First-principles data

Task: estimate the MACE-MPA-0+D3(BJ) (machine-learned potential) result for monoclinic GaAlO<sub>3</sub> in C2/m.
Answer: volume of the conventional unit cell (Z = 4) 199.3 Å³

Q: What does MACE-MPA-0+D3(BJ) (machine-learned potential) give for Rb<sub>2</sub>NaIrCl<sub>6</sub> in Fm-3m?
A: The volume of the conventional unit cell (Z = 4) is 1051 Å³.

Task: estimate the PET-OMat-S (machine-learned potential) result for CrSe2O6 in P21/c.
Answer: volume of the conventional unit cell 274.8 Å³, number of atoms in the cell 18 and volume per atom 15.27 Å³

Task: estimate the DFT (r2SCAN) result for Mg<sub>2</sub>Ir in I4/mmm.
Answer: volume of the conventional unit cell 99.06 Å³ and number of formula units Z 2

Q: What does MACE-MPA-0 (machine-learned potential) give for HoCrO4 in I41/amd?
A: The volume of the conventional unit cell (Z = 4) is 324.0 Å³.

Q: What does DFT (r2SCAN) give for stannite Cu<sub>2</sub>MnSnS<sub>4</sub>?
A: The volume of the conventional unit cell (16 atoms) is 325.1 Å³.

Task: estimate the r²SCAN+rVV10 result for RbPu<sub>2</sub>Br<sub>6</sub> in P-31m.
Answer: volume of the conventional unit cell (Z = 1) 352.9 Å³

Task: estimate the PET-OMat-S+D3(BJ) (machine-learned potential) result for ZrS<sub>2</sub> in R-3m.
Answer: volume of the conventional unit cell (hexagonal axes) 200.8 Å³ and number of formula units Z 3

Task: estimate the PBE+D4 result for antifluorite Cu<sub>2</sub>Te.
Answer: volume of the conventional unit cell 229.0 Å³ and number of atoms in the cell 12

Task: estimate the DFT (PBEsol) result for Ga<sub>2</sub>AsP in P3m1.
Answer: volume of the conventional unit cell 256.1 Å³ and number of formula units Z 3

Q: What does DFT (r2SCAN) give for AgAuO in Cmme?
A: The volume of the conventional unit cell is 212.1 Å³, the number of formula units Z is 4 and the volume per atom is 17.68 Å³.

Q: What does PET-OMat-S (machine-learned potential) give for Li<sub>10</sub>Zn<sub>4</sub>O<sub>9</sub> in P4<sub>2</sub>/nmc?
A: The volume of the conventional unit cell is 450.2 Å³ and the number of atoms in the cell is 46.

Q: What does hybrid DFT (HSE06) give for Sr<sub>2</sub>PdO<sub>3</sub> in Immm?
A: The volume of the conventional unit cell is 180.2 Å³ and the number of atoms in the cell is 12.

Q: What does DFT (PBEsol) give for Mn<sub>6</sub>FeCo<sub>3</sub>Ge<sub>6</sub> in P312?
A: The volume of the conventional unit cell (Z = 1) is 199.9 Å³.

Task: estimate the r²SCAN+rVV10 result for BaBi<sub>2</sub> in Cmcm.
Answer: volume of the conventional unit cell (12 atoms) 440.6 Å³

Task: estimate the r²SCAN+rVV10 result for bct Si in I4/mmm.
Answer: volume of the conventional unit cell 169.4 Å³, number of atoms in the cell 8 and volume per atom 21.17 Å³

Q: What does DFT (r2SCAN) give for Zr3TlN in Pm-3m?
A: The volume of the conventional unit cell is 91.75 Å³ and the number of atoms in the cell is 5.

Q: What does DFT (r2SCAN) give for Ba<sub>2</sub>ZrSnO<sub>6</sub> in P4/mmm?
A: The volume of the conventional unit cell is 145.2 Å³ and the number of atoms in the cell is 10.

Task: estimate the hybrid DFT (HSE06) result for Rb<sub>4</sub>KH<sub>5</sub> in R-3m.
Answer: volume of the conventional unit cell (hexagonal axes) 790.8 Å³ and number of formula units Z 3

Task: estimate the mBEEF result for Hf<sub>2</sub>TiMnAl<sub>3</sub> in P6mm (remark: doubtful).
Answer: volume of the conventional unit cell (Z = 1) 119.4 Å³ and volume per atom 17.06 Å³

Q: What does DFT (PBE) give for Rb<sub>3</sub>Sb<sub>2</sub>Br<sub>9</sub> in P-3m1?
A: The volume of the conventional unit cell (Z = 1) is 549.2 Å³.

Task: estimate the hybrid DFT (HSE06) result for Ti<sub>3</sub>Ru<sub>3</sub>IrRh<sub>2</sub>Al<sub>3</sub> in Imm2.
Answer: volume of the conventional unit cell (Z = 2) 328.5 Å³

Task: estimate the DFT (r2SCAN) result for Cr<sub>2</sub>UO<sub>6</sub> in P-31m.
Answer: volume of the conventional unit cell 99.81 Å³ and number of atoms in the cell 9

Q: What does DFT (r2SCAN) give for BiNpF in C2/m?
A: The volume of the conventional unit cell (Z = 4) is 302.5 Å³ and the volume per atom is 25.21 Å³.

Task: estimate the DFT-LDA result for Zn<sub>3</sub>Al<sub>2</sub>Te<sub>6</sub> in R3.
Answer: volume of the conventional unit cell (hexagonal axes, Z = 3) 931.4 Å³

Task: estimate the PET-MAD-S 1.6+D3(BJ) (machine-learned potential) result for Bi2Sb2Se3S3 in Cm.
Answer: volume of the conventional unit cell 529.1 Å³ and number of formula units Z 2

Q: What does DFT (PBEsol) give for L12 ScAl<sub>3</sub> in Pm-3m?
A: The volume of the conventional unit cell (4 atoms) is 67.47 Å³.

Q: What does DFT (r2SCAN) give for HfCuGe in Pnma?
A: The volume of the conventional unit cell is 187.8 Å³, the number of atoms in the cell is 12 and the volume per atom is 15.65 Å³.

Task: estimate the r²SCAN+U result for Cu2ZnO4 in Fd-3m.
Answer: volume of the conventional unit cell 565.6 Å³ and number of atoms in the cell 56

Task: estimate the DFT (r2SCAN) result for Rh<sub>2</sub>Pd<sub>13</sub> in P-1.
Answer: volume of the conventional unit cell (Z = 1) 223.1 Å³

Q: What does DFT (PBE) give for VMoN<sub>2</sub> in P3m1?
A: The volume of the conventional unit cell (8 atoms) is 75.29 Å³.

Q: What does DFT (PBEsol) give for HfTi3P2 in I4mm?
A: The volume of the conventional unit cell (12 atoms) is 180.0 Å³.